Task: estimate the GGA-PBE result for monoclinic Cs3VSe4 (P21/m, No. 11).
Answer: cell volume 679.5 Å³ and number of formula units Z 2

Q: What does MACE-MPA-0 (machine-learned potential) give for LaScTa2O8 (I-4)?
A: The cell volume (24 atoms) is 308.7 Å³.

Q: What does PBE0 give for monoclinic GdY2Sc2ZrO8(O2)2 (Cm, No. 8)?
A: The cell volume is 429.5 Å³, the number of formula units Z is 2 and the volume per atom is 11.93 Å³.

Task: estimate the r²SCAN result for tetragonal PrOs2Si2 (I4/mmm, No. 139).
Answer: cell volume (10 atoms) 175.6 Å³

Q: What does GGA-PBEsol give for hexagonal dinickel germanide (P63/mmc, No. 194)?
A: The cell volume (6 atoms) is 68.57 Å³ and the volume per atom is 11.43 Å³.

Q: What does rev-vdW-DF2 give for orthorhombic copper(I) dicyanamide (Cmcm, No. 63)?
A: The cell volume is 321.9 Å³ and the number of atoms in the cell is 24.

Task: estimate the r²SCAN+rVV10 result for hexagonal sodium bismuthide (P63/mmc, No. 194).
Answer: cell volume 242.2 Å³, number of formula units Z 2 and volume per atom 30.27 Å³

Task: estimate the WC result for wurtzite zinc oxide (P63mc, No. 186).
Answer: cell volume (Z = 2) 47.57 Å³

Task: estimate the LDA result for tetragonal Zn3P2S8 (P-4n2, No. 118).
Answer: cell volume 517.1 Å³ and number of atoms in the cell 26

Task: estimate the MACE-MPA-0 (machine-learned potential) result for tetragonal RuCoCuAl (P4mm, No. 99).
Answer: cell volume 49.99 Å³ and number of atoms in the cell 4

Task: estimate the HSE06 result for LiLaTe2 (R-3m).
Answer: cell volume (hexagonal axes, 12 atoms) 378.2 Å³ and volume per atom 31.51 Å³

Task: estimate the GGA-PBEsol result for orthorhombic ordered In0.5Ga0.5P0.75As0.25 (Cmm2, No. 35).
Answer: cell volume (16 atoms) 372.4 Å³

Task: estimate the GGA-PBE result for tetragonal ordered Hf0.5Zr0.25Ti0.25O2 (P-42m, No. 111).
Answer: cell volume 131.3 Å³ and number of atoms in the cell 12

Q: What does GGA-PBEsol give for orthorhombic Zr2Al3 (Fdd2, No. 43)?
A: The cell volume (Z = 8) is 732.6 Å³.

Task: estimate the GGA-PBE result for orthorhombic NbVAsP (Imm2, No. 44).
Answer: cell volume 125.3 Å³ and number of formula units Z 2

Q: What does HSE03 give for tetragonal Nb5Mn (P4/mmm, No. 123)?
A: The cell volume (6 atoms) is 99.78 Å³.

Task: estimate the GGA-PBEsol result for chalcopyrite AgInSe2 (I-42d).
Answer: cell volume 444.8 Å³ and number of formula units Z 4

Q: What does r²SCAN+U give for triclinic Tl2NpTe2O8 (P-1, No. 2)?
A: The cell volume (Z = 2) is 485.7 Å³.

Q: What does GGA-PBEsol give for monoclinic Sc3BiAs4O16 (P2, No. 3)?
A: The cell volume (Z = 1) is 269.1 Å³.

Q: What does r²SCAN give for Ru3Cu2Al5 (P2/m)?
A: The cell volume is 131.3 Å³, the number of formula units Z is 1 and the volume per atom is 13.13 Å³.

Task: estimate the BLYP result for tetragonal CeCu2Si2 (I4/mmm, No. 139).
Answer: cell volume (Z = 2) 174.6 Å³

Task: estimate the HSE06 result for orthorhombic SrYAgSe3 (Cmcm, No. 63).
Answer: cell volume 618.6 Å³ and number of formula units Z 4

Task: estimate the GGA-PBEsol result for orthorhombic Rb4Li2BiSb (Amm2, No. 38).
Answer: cell volume (16 atoms) 625.8 Å³

Task: estimate the r²SCAN+rVV10 result for Rb13LiAg7Tb7Cl42 (R3).
Answer: cell volume (hexagonal axes, 210 atoms) 5977 Å³ and volume per atom 28.46 Å³